{"compound": "N8 Si5 Zr1", "space_group": "No. 82", "method": "GFN1-xTB (tight binding)", "remark": "doubtful: the cell is unstable against strain in DFT", "elastic stiffness c44 [GPa]": 74.92, "Hill-averaged Poisson ratio": 0.361, "isotropic aggregate V_P [km s⁻¹]": 8.598, "shear sound speed (polycrystalline) [km s⁻¹]": 4.006, "elastic Debye temperature θ_D [K]": 603.4}
{"compound": "Cd4HgSTe4", "space_group": "R3m", "method": "DFT-PBEsol", "elastic stiffness c44 [GPa]": 12.35, "Hill-averaged Poisson ratio": 0.354, "isotropic aggregate V_P [km s⁻¹]": 3.184, "shear sound speed (polycrystalline) [km s⁻¹]": 1.513, "elastic Debye temperature θ_D [K]": 159.2}
{"compound": "ordered GaP0.6As0.4", "space_group": "No. 160", "method": "PET-MAD-S 1.6 (machine-learned potential)", "elastic stiffness c44 [GPa]": 40.01, "Hill-averaged Poisson ratio": 0.238, "empirical-model Hv [GPa]": 6.861, "isotropic aggregate V_P [km s⁻¹]": 5.344, "shear sound speed (polycrystalline) [km s⁻¹]": 3.134, "elastic Debye temperature θ_D [K]": 373.6}
{"compound": "Cd4 S1 Se2 Te1", "space_group": "No. 121", "method": "PET-OMAD-S (machine-learned potential)", "elastic stiffness c44 [GPa]": 21.29, "Hill-averaged Poisson ratio": 0.368, "isotropic aggregate V_P [km s⁻¹]": 3.510, "shear sound speed (polycrystalline) [km s⁻¹]": 1.606, "elastic Debye temperature θ_D [K]": 176.2}
{"compound": "Co3 Ti4 W1", "space_group": "No. 123", "method": "MACE-MPA-0 (machine-learned potential)", "elastic stiffness c44 [GPa]": 49.79, "Hill-averaged Poisson ratio": 0.368, "isotropic aggregate V_P [km s⁻¹]": 5.397, "shear sound speed (polycrystalline) [km s⁻¹]": 2.466, "elastic Debye temperature θ_D [K]": 344.2}
{"compound": "Co2 Sn4 Zn1", "space_group": "No. 166", "method": "PET-OMat-S (machine-learned potential)", "elastic stiffness c44 [GPa]": 32.94, "Hill-averaged Poisson ratio": 0.328, "isotropic aggregate V_P [km s⁻¹]": 4.012, "shear sound speed (polycrystalline) [km s⁻¹]": 2.029, "elastic Debye temperature θ_D [K]": 250.8}
{"compound": "Ag1 Se2 Tm1", "space_group": "No. 113", "method": "MACE-MPA-0 (machine-learned potential)", "elastic stiffness c44 [GPa]": 25.88, "Hill-averaged Poisson ratio": 0.268, "isotropic aggregate V_P [km s⁻¹]": 3.361, "shear sound speed (polycrystalline) [km s⁻¹]": 1.893, "elastic Debye temperature θ_D [K]": 217.2}
{"compound": "Y3PtLi2", "space_group": "P-3m1", "method": "SevenNet-0 (machine-learned potential)", "elastic stiffness c44 [GPa]": 17.14, "Hill-averaged Poisson ratio": 0.377, "isotropic aggregate V_P [km s⁻¹]": 3.538, "shear sound speed (polycrystalline) [km s⁻¹]": 1.574, "elastic Debye temperature θ_D [K]": 185.3}
{"compound": "B2 Ni2 Ti1", "space_group": "No. 139", "method": "SevenNet-l3i5 (machine-learned potential)", "elastic stiffness c44 [GPa]": 93.33, "Hill-averaged Poisson ratio": 0.301, "isotropic aggregate V_P [km s⁻¹]": 7.132, "shear sound speed (polycrystalline) [km s⁻¹]": 3.803, "elastic Debye temperature θ_D [K]": 597.5}
{"compound": "Zr4NiCu", "space_group": "P4/mmm", "method": "EAM (force field)", "elastic stiffness c44 [GPa]": 68.87, "Hill-averaged Poisson ratio": 0.337, "isotropic aggregate V_P [km s⁻¹]": 4.725, "shear sound speed (polycrystalline) [km s⁻¹]": 2.342, "elastic Debye temperature θ_D [K]": 297.2}
{"compound": "Cu1 Ir2 Nb1", "space_group": "No. 123", "method": "SevenNet-0 (machine-learned potential)", "elastic stiffness c44 [GPa]": 50.90, "Hill-averaged Poisson ratio": 0.406, "isotropic aggregate V_P [km s⁻¹]": 4.732, "shear sound speed (polycrystalline) [km s⁻¹]": 1.882, "elastic Debye temperature θ_D [K]": 258.5}
{"compound": "FeRu3Al4", "space_group": "P4/mmm", "method": "SevenNet-0 (machine-learned potential)", "elastic stiffness c44 [GPa]": 79.19, "Hill-averaged Poisson ratio": 0.314, "isotropic aggregate V_P [km s⁻¹]": 5.837, "shear sound speed (polycrystalline) [km s⁻¹]": 3.041, "elastic Debye temperature θ_D [K]": 427.4}